* MgHgTe2 (P-4m2): r2SCAN+SOC (remark: The undoped crystal's own electrons and holes change the coefficient by 10 μV/K or more up to 10¹⁸ per cm³ at 900 K, and the second set's often at heavier doping and lower temperature too. Those values hang on the gap, and on giving electrons and holes the same relaxation time. r2SCAN usually makes a gap too narrow. HSE06 gives these bands a gap of 1.13 eV) relaxation-time-normalized electrical conductivity of the undoped crystal at 600 K 0.0012 ×10¹⁸ per Ω m s, relaxation-time-normalized electrical conductivity of the undoped crystal at 900 K 0.031 ×10¹⁸ per Ω m s
* strontium cobalt platinum oxide Sr2CoPtO6 (No. 2): r2SCAN+U calculated bandgap energy 0.0 eV
* WAl8 intermetallic (No. 139), under biaxial strain of -1% in the (001) plane: r2SCAN atomic volume 15 A^3/atom
* CaCu2SiTe3S (No. 7): PBEsol lowest photon energy hν with α ≥ 10 μm⁻¹ 1.835 eV, 589 nm reflectivity 37.85 %, refractive index n (λ = 589 nm) 3.925, optical extinction coefficient at a wavelength of 589 nm 1.003, refractive index n (λ = 193 nm) 1.683, optical extinction coefficient at a wavelength of 193 nm 2.069
* RuO(NO3)2 (No. 113): r2SCAN+rVV10 atomic volume 12 A^3/atom
* Ti3O3N2 (No. 63): HSE06 formation energy -2.5 eV/atom
* Ag2GeSiS4 (No. 31): r2SCAN ε(0) 22
* Sc6ZnHg2Al3 intermetallic (No. 65): PET-OMAD-S (machine-learned potential) formation energy -0.5 eV/atom
* BaHoFe4O7 (P1): r2SCAN+U nearest-neighbour bond length d(Fe–O) 1.89 Å, nearest-neighbour bond length d(Ho–O) 2.23 Å, nearest-neighbour bond length d(Ba–O) 2.70 Å
* samarium ruthenium boride SmRu3B2 (No. 191): r2SCAN mean Bader basin volume V_Bader of Sm 16.3 Å³, mean Bader basin volume V_Bader of Ru 15.7 Å³, mean Bader basin volume V_Bader of B 8.1 Å³
* barium titanium niobium oxide Ba3TiNb4O15 (No. 7): r2SCAN atomic volume 14 A^3/atom
* Ga4SeS3 (No. 6): r2SCAN+D3(BJ) calculated bandgap energy 1.8 eV